Computed values

PET-OMAD-S (machine-learned potential) run on TiW2TaSi4 (Pmm2, orthorhombic) finished: unit-cell volume (Z = 1) = 117.8 Å³
r2SCAN+D3(BJ) run on 3R-MoSSe (R3m) finished: unit-cell volume (hexagonal axes) = 171.1 Å³, number of atoms in the cell = 9
PBE+D3(BJ) run on In4Al3GaS4Se4 (Pm) finished: unit-cell volume = 403.7 Å³, number of formula units Z = 1
DFT (PBEsol) run on MgCd3TeSe3 (R3m) finished: unit-cell volume (hexagonal axes) = 700.5 Å³, number of formula units Z = 3, volume per atom = 29.19 Å³
r2SCAN+rVV10 run on Ba6RuPtPd8Au8 (P2, monoclinic) finished: unit-cell volume = 505.5 Å³, number of formula units Z = 1
DFT (PBEsol) run on MoCd3 (Pm-3m, cubic) finished: unit-cell volume = 72.34 Å³, number of atoms in the cell = 4
SevenNet-l3i5 (machine-learned potential) run on Mg4IrRh3 (R-3m, rhombohedral) finished: unit-cell volume (hexagonal axes) = 366.6 Å³, number of formula units Z = 3
LAK run on LiAg2NbSe4 (P-42m, tetragonal) finished: unit-cell volume (Z = 1) = 253.4 Å³, volume per atom = 31.67 Å³
HSE06 hybrid DFT run on Zn2Cd4S5Se (P1) finished: unit-cell volume (12 atoms) = 288.2 Å³
r2SCAN meta-GGA run on Ti3MoC4 (P63/mmc) finished: unit-cell volume (16 atoms) = 161.8 Å³
r2SCAN meta-GGA run on SrCa4O5 (R-3m, rhombohedral) finished: unit-cell volume (hexagonal axes) = 432.9 Å³, number of formula units Z = 3
MACE-MPA-0 (machine-learned potential) run on Ir4Ni (R-3m) finished: unit-cell volume (hexagonal axes, Z = 3) = 207.8 Å³
DFT (PBEsol) run on Pt5Ge (C2/m) finished: unit-cell volume (Z = 2) = 180.9 Å³
r2SCAN+U run on LiV2O4 (Cm, monoclinic) finished: unit-cell volume (Z = 4) = 281.1 Å³, volume per atom = 10.04 Å³
r2SCAN+rVV10 run on NaCuAl2Te4 (I-42m, tetragonal) finished: unit-cell volume (16 atoms) = 480.2 Å³
revTPSS run on Zr4Ru7As6 (Im-3m) finished: unit-cell volume (34 atoms) = 530.1 Å³
PET-MAD-S 1.6 (machine-learned potential) run on AlB2-type VB2 (P6/mmm, hexagonal) finished: unit-cell volume = 23.16 Å³, number of atoms in the cell = 3
HSE06 hybrid DFT run on Ir2Pt2Cu3 (C2/m) finished: unit-cell volume = 191.1 Å³, number of atoms in the cell = 14, volume per atom = 13.65 Å³
r2SCAN meta-GGA run on AgBSeS (Cc, monoclinic) finished: unit-cell volume (Z = 4) = 279.8 Å³
r2SCAN meta-GGA run on MgPdPt (Cmmm, orthorhombic) finished: unit-cell volume = 184.0 Å³, number of formula units Z = 4
r2SCAN meta-GGA run on Sc6InGa (Fm-3m) finished: unit-cell volume (32 atoms) = 710.4 Å³
DFT (PBEsol) run on Li2SrGeSe2S2 (Fmm2, orthorhombic) finished: unit-cell volume (32 atoms) = 697.5 Å³
Stillinger-Weber (force field) run on Hg3SSeTe (P3m1) finished: unit-cell volume = 172.4 Å³, number of formula units Z = 1
r2SCAN meta-GGA run on Hf2IrPt (Cmcm, orthorhombic) finished: unit-cell volume (16 atoms) = 293.0 Å³
DFT (PBE) run on K2NaSb (P6/mmm, hexagonal) finished: unit-cell volume (4 atoms) = 205.5 Å³
DFT (PBEsol) run on Sc4AsSb3 (Cmmm) finished: unit-cell volume (16 atoms) = 371.9 Å³
HSE06+D3 run on BONH2 (P2_1/m, monoclinic) finished: unit-cell volume (Z = 2) = 88.10 Å³
r2SCAN+rVV10 run on PtSiS (Pca2_1, orthorhombic) finished: unit-cell volume = 194.4 Å³, number of atoms in the cell = 12
PET-OMat-S (machine-learned potential) run on HfPbO4 (P-4m2, tetragonal) finished: unit-cell volume = 74.66 Å³, number of formula units Z = 1, volume per atom = 12.44 Å³
r2SCAN meta-GGA run on CuIn2SbSe2 (F222, orthorhombic) finished: unit-cell volume (Z = 4) = 671.2 Å³, volume per atom = 27.97 Å³
DFT (PBE) run on PbCaZrSnO6 (F-43m) finished: unit-cell volume = 561.0 Å³, number of formula units Z = 4, volume per atom = 14.02 Å³
DFT (PBE) run on LaZrSn (P4/nmm, tetragonal) finished: unit-cell volume = 175.1 Å³, number of formula units Z = 2, volume per atom = 29.18 Å³